{"formula": "SnTi2S6", "sg": "No. 164", "xc": "rev-vdW-DF2", "unit-cell volume [Å³]": 183.1, "number of atoms in the cell": 9}
{"formula": "Rb3Sb2Br9", "sg": "No. 164", "xc": "r²SCAN", "unit cell volume [Å³]": 519.7, "number of atoms in the cell": 14, "volume per atom [Å³]": 37.12}
{"formula": "A15 Nb3Sn", "sg": "Pm-3n", "xc": "GGA-PBE", "cell volume V (Z = 2) [Å³]": 150.4}
{"formula": "Be3Zn5S7Se", "sg": "P3m1", "xc": "r²SCAN", "conventional cell volume [Å³]": 288.5, "number of formula units Z": 1}
{"formula": "AuIn2", "sg": "Fm-3m", "xc": "r²SCAN", "cell volume V [Å³]": 284.3, "number of formula units Z": 4}
{"formula": "BaAl2Se4", "sg": "No. 66", "xc": "PET-MAD-S 1.6+D3(BJ) (machine-learned potential)", "cell volume [Å³]": 798.3, "number of atoms in the cell": 28, "volume per atom [Å³]": 28.51}
{"formula": "Co", "sg": "Fm-3m", "xc": "LDA", "cell volume V (4 atoms) [Å³]": 40.21}
{"formula": "LaO", "sg": "No. 164", "xc": "GGA-PBE", "cell volume [Å³]": 95.40, "number of formula units Z": 2}
{"formula": "Zn2STe", "sg": "R3m", "xc": "PET-OMat-S (machine-learned potential)", "conventional cell volume (hexagonal axes, 24 atoms) [Å³]": 594.0}
{"formula": "Er5Mg24", "sg": "No. 217", "xc": "r²SCAN", "cell volume [Å³]": 1401, "number of atoms in the cell": 58}
{"formula": "LaCuS2", "sg": "No. 166", "xc": "r²SCAN", "unit cell volume (hexagonal axes) [Å³]": 354.4, "number of formula units Z": 3}
{"formula": "EuGd2S4", "sg": "No. 122", "xc": "GGA-PBE", "unit cell volume (28 atoms) [Å³]": 615.7, "volume per atom [Å³]": 21.99}
{"formula": "ordered Ta0.5Nb0.5", "sg": "No. 227", "xc": "r2SCAN+rVV10", "volume of the unit cell [Å³]": 286.6, "number of atoms in the cell": 16, "volume per atom [Å³]": 17.92}
{"formula": "Fe2CoPt", "sg": "No. 187", "xc": "EAM (force field)", "unit cell volume (4 atoms) [Å³]": 47.42}
{"formula": "monoclinic CoGe", "xc": "PET-OMat-S (machine-learned potential)", "volume of the unit cell (Z = 8) [Å³]": 214.3}
{"formula": "Cs2Sn2O3", "sg": "No. 62", "xc": "r²SCAN", "unit cell volume [Å³]": 777.6, "number of formula units Z": 4, "volume per atom [Å³]": 27.77}
{"formula": "RhAl3", "sg": "No. 221", "xc": "SCAN", "cell volume V [Å³]": 56.58, "number of formula units Z": 1}
{"formula": "α-SrSiO3", "sg": "C2/c", "xc": "RPBE", "unit cell volume [Å³]": 957.0, "number of formula units Z": 12}
{"formula": "YMg2Rh3", "sg": "No. 123", "xc": "r²SCAN", "cell volume [Å³]": 98.88, "number of formula units Z": 1}
{"formula": "Ba8Hf3Ta4O24", "sg": "No. 65", "xc": "r²SCAN", "unit cell volume (Z = 2) [Å³]": 1141}
{"formula": "SrSc2O4", "sg": "No. 227", "xc": "GGA-PBEsol", "conventional cell volume [Å³]": 779.7, "number of atoms in the cell": 56}
{"formula": "Tl6TeO6", "sg": "No. 148", "xc": "r²SCAN", "conventional cell volume (hexagonal axes) [Å³]": 760.1, "number of formula units Z": 3}
{"formula": "LiZnBO3", "sg": "No. 1", "xc": "HSE", "unit-cell volume [Å³]": 59.46, "number of formula units Z": 1}
{"formula": "SnH", "sg": "P42/mmc", "xc": "PET-OMAD-S (machine-learned potential)", "remark": "doubtful: it relaxed to a cell whose proportions differ from the given one's by over 8%", "volume of the conventional unit cell [Å³]": 64.30, "number of atoms in the cell": 4}
{"formula": "Gd2Cr3O12", "sg": "No. 32", "xc": "r²SCAN", "unit cell volume (Z = 4) [Å³]": 1057, "volume per atom [Å³]": 15.55}
{"formula": "Mn3B4", "sg": "No. 71", "xc": "GGA-PBE", "unit-cell volume (14 atoms) [Å³]": 111.3, "volume per atom [Å³]": 7.950}
{"formula": "rhombohedral Al4C3", "sg": "R-3m", "xc": "LDA", "volume of the unit cell (hexagonal axes) [Å³]": 232.1, "number of formula units Z": 3}
{"formula": "Y2HfGeO7", "sg": "No. 8", "xc": "GGA-PBE", "volume of the unit cell (22 atoms) [Å³]": 339.3, "volume per atom [Å³]": 15.42}
{"formula": "La2TcPt3Si4", "sg": "No. 115", "xc": "r²SCAN", "volume of the unit cell [Å³]": 181.5, "number of atoms in the cell": 10, "volume per atom [Å³]": 18.15}
{"formula": "W4SSe7", "sg": "No. 8", "xc": "GFN1-xTB (tight binding)", "volume of the unit cell [Å³]": 446.2, "number of formula units Z": 2, "volume per atom [Å³]": 18.59}
{"formula": "Y3InO", "sg": "No. 221", "xc": "PET-OMAD-S (machine-learned potential)", "cell volume V [Å³]": 105.6, "number of formula units Z": 1}
{"formula": "Rb2LiIrBr6", "sg": "No. 164", "xc": "r²SCAN", "unit cell volume [Å³]": 305.2, "number of formula units Z": 1}